Calculations on the strontium gallium germanide Sr<sub>2</sub>Ga<sub>3</sub>Ge (Pmm2) with r²SCAN yield a formation energy of -0.64 eV per atom.